Simulation summary

r2SCAN+rVV10 run on C6H12Cl4N2O2Sn [P-1] finished: electrons per atom (filled shells, Sn 5p) = 1.2, band centre from the valence band top (filled shells, Sn 5p) = -3.39 eV, electrons per atom (filled shells, C 2p) = 2.7, band centre from the valence band top (filled shells, C 2p) = -4.56 eV, electrons per atom (filled shells, O 2p) = 4.7, band centre from the valence band top (filled shells, O 2p) = -3.49 eV
r2SCAN run on Mg3Ir2In2 [R-3m] finished: electrons per atom (filled shells, Ir 5d) = 8.5, band centre from the Fermi level (filled shells, Ir 5d) = -2.30 eV, electrons per atom (filled shells, In 5s) = 1.4, band centre from the Fermi level (filled shells, In 5s) = -6.22 eV, electrons per atom (filled shells, In 5p) = 2.6, band centre from the Fermi level (filled shells, In 5p) = -3.31 eV
r2SCAN run on Sc2MnPt3Si4 [P-4m2] finished: electrons per atom (filled shells, Si 3p) = 3.1, band centre from the Fermi level (filled shells, Si 3p) = -4.22 eV
r2SCAN run on La5Pd5Cu2 [C2/m] finished: electrons per atom (filled shells, La 5d) = 2.1, band centre from the Fermi level (filled shells, La 5d) = -2.27 eV, electrons per atom (filled shells, La 4f) = 0.2, band centre from the Fermi level (filled shells, La 4f) = -2.26 eV, electrons per atom (filled shells, Pd 4d) = 9.3, band centre from the Fermi level (filled shells, Pd 4d) = -3.30 eV
r2SCAN+rVV10 run on C32H32N2O4Zn [C2] finished: electrons per atom (filled shells, C 2p) = 2.8, band centre from the valence band top (filled shells, C 2p) = -5.43 eV, electrons per atom (filled shells, O 2p) = 4.5, band centre from the valence band top (filled shells, O 2p) = -4.49 eV
r2SCAN run on Zr3ZnGa3 [C2/m] finished: electrons per atom (filled shells, Ga 4p) = 2.6, band centre from the Fermi level (filled shells, Ga 4p) = -2.57 eV
r2SCAN run on NH4NaLi2(SO4)2 [C2] finished: electrons per atom (filled shells, O 2p) = 5.0, band centre from the valence band top (filled shells, O 2p) = -2.68 eV
r2SCAN+rVV10 run on BiSn4Se7 [Cm] finished: electrons per atom (filled shells, Se 4p) = 4.5, band centre from the Fermi level (filled shells, Se 4p) = -3.03 eV